Simulation summary

SrSnOTe (space group Pnma), calculated at 600 K | r²SCAN+rVV10 | cubic forces at classical thermal displacements percent of harmonic 29 | four phonon percent of heat carrying phonons scattering 21 | tunnelling percent of conductivity 28
AlSiS (space group R3̄m), calculated at 600 K | r²SCAN+rVV10 | cubic forces at classical thermal displacements percent of harmonic 22 | four phonon percent of heat carrying phonons scattering 13 | tunnelling percent of conductivity 1
InHf₂(PO₄)₃ (space group R3̄c), calculated at 300 K | r²SCAN | cubic forces at classical thermal displacements percent of harmonic 13
CdI2-type MgCl₂, calculated at 600 K | r²SCAN+rVV10 | cubic forces at classical thermal displacements percent of harmonic 28 | four phonon percent of heat carrying phonons scattering 15 | tunnelling percent of conductivity 5
AgCoCr₄Se₈ (space group F4̄3m), calculated at 600 K | r²SCAN | cubic forces at classical thermal displacements percent of harmonic 27 | four phonon percent of heat carrying phonons scattering 12 | tunnelling percent of conductivity 7
Ti5Te4 (space group I4/m), at 300 K | r²SCAN (remark: These force constants put the top of the spectrum at 262 cm⁻¹, where frozen waves give 276, so the fit is doubtful) | cubic forces at classical thermal displacements percent of harmonic 19 | four phonon percent of heat carrying phonons scattering 5 | tunnelling percent of conductivity 5
Ba2Zr3O8 (space group C2/m), at 600 K | r²SCAN | cubic forces at classical thermal displacements percent of harmonic 21 | four phonon percent of heat carrying phonons scattering 8 | tunnelling percent of conductivity 19
CuS₂O₇ (space group P1̄), calculated at 300 K | r²SCAN | cubic forces at classical thermal displacements percent of harmonic 13
Eu(SeO₃)Cl (space group Pnma), calculated at 300 K | r²SCAN | cubic forces at classical thermal displacements percent of harmonic 17 | four phonon percent of heat carrying phonons scattering 37 | tunnelling percent of conductivity 25
NaAsS2 (space group P21/c), at 300 K | r²SCAN | cubic forces at classical thermal displacements percent of harmonic 20 | four phonon percent of heat carrying phonons scattering 11 | tunnelling percent of conductivity 9
V₃B₄ (space group Immm), calculated at 300 K | r²SCAN | cubic forces at classical thermal displacements percent of harmonic 11 | four phonon percent of heat carrying phonons scattering 1 | tunnelling percent of conductivity 0.00
CsKNaSb (space group P-3m1), at 300 K | r²SCAN+rVV10 | cubic forces at classical thermal displacements percent of harmonic 25 | four phonon percent of heat carrying phonons scattering 11 | tunnelling percent of conductivity 10
KZr₂(PO₄)₃ (space group R3̄c), calculated at 300 K | r²SCAN | cubic forces at classical thermal displacements percent of harmonic 13
EuSnTeO6 (space group P312), at 300 K | r²SCAN | cubic forces at classical thermal displacements percent of harmonic 17 | four phonon percent of heat carrying phonons scattering 5 | tunnelling percent of conductivity 3
Ba₂CrNbO₆ (space group P6₃/mmc), calculated at 600 K | r²SCAN+U | cubic forces at classical thermal displacements percent of harmonic 19 | four phonon percent of heat carrying phonons scattering 9 | tunnelling percent of conductivity 25
Ba₃LaYS₆ (space group R3̄c), calculated at 600 K | r²SCAN+rVV10 | cubic forces at classical thermal displacements percent of harmonic 23 | four phonon percent of heat carrying phonons scattering 9 | tunnelling percent of conductivity 26
Mg₂ZnWN₄ (space group I4̄2m), calculated at 300 K | r²SCAN | cubic forces at classical thermal displacements percent of harmonic 15 | four phonon percent of heat carrying phonons scattering 5 | tunnelling percent of conductivity 0.00
Ni₆O₇ (space group P1̄), calculated at 300 K | r²SCAN+U | cubic forces at classical thermal displacements percent of harmonic 16 | four phonon percent of heat carrying phonons scattering 3 | tunnelling percent of conductivity 7
CuPtO₂ (space group Pmna), calculated at 300 K | r²SCAN | cubic forces at classical thermal displacements percent of harmonic 15 | four phonon percent of heat carrying phonons scattering 13 | tunnelling percent of conductivity 0.00
SrTiO₃ (space group P2₁/m), calculated at 600 K | r²SCAN | cubic forces at classical thermal displacements percent of harmonic 21 | four phonon percent of heat carrying phonons scattering 22 | tunnelling percent of conductivity 16
Na₄FePtO₆ (space group C2), calculated at 300 K | r²SCAN+U | cubic forces at classical thermal displacements percent of harmonic 18 | four phonon percent of heat carrying phonons scattering 7 | tunnelling percent of conductivity 6
Cs2IrBr4Cl2 (space group I4/mmm), at 300 K | r²SCAN+rVV10 | cubic forces at classical thermal displacements percent of harmonic 23 | four phonon percent of heat carrying phonons scattering 16 | tunnelling percent of conductivity 11
BaZnMnSe3 (space group Cmcm), at 300 K | r²SCAN+rVV10 | cubic forces at classical thermal displacements percent of harmonic 23 | four phonon percent of heat carrying phonons scattering 14 | tunnelling percent of conductivity 16
RbHoO2 (space group R-3m), at 600 K | r²SCAN | cubic forces at classical thermal displacements percent of harmonic 26 | four phonon percent of heat carrying phonons scattering 21 | tunnelling percent of conductivity 6